Simulation summary

r2SCAN-L run on D019 Ti₃In (P6₃/mmc, no. 194), -1% uniaxial deformation along [11̄00] finished: near-Fermi-level density of states (DOS, window half-width ≈ 0.2 eV) = 0.943 states/eV per atom
r2SCAN run on monoclinic CuZr₂ (C2/m, no. 12), pressurized to 7.5 GPa finished: near-Fermi-level density of states (DOS, window half-width ≈ 0.2 eV) = 0.894 states/eV per atom
PBEsol run on tetragonal Ta₇Pt (I4/mmm, no. 139), -0.5% uniaxial deformation along [100] finished: near-Fermi-level density of states (DOS, window half-width ≈ 0.2 eV) = 0.677 states/eV per atom, strain energy per atom = 0.337 meV per atom, σ_uniaxial (tensile > 0) = -1.178 GPa
r2SCAN+rVV10 run on rhombohedral RuMn (R3̄m, no. 166) (remark: not the ground state; doubtful) finished: near-Fermi-level density of states (DOS, window half-width ≈ 0.2 eV) = 1.448 states/eV per atom, average electron speed at the Fermi level = 3.430 10⁵ m/s